## Sn2 Ta1 V1 (I4mm)
PBEsol+DMFT results
Sommerfeld coefficient γ: 10.224 mJ/(mol K²)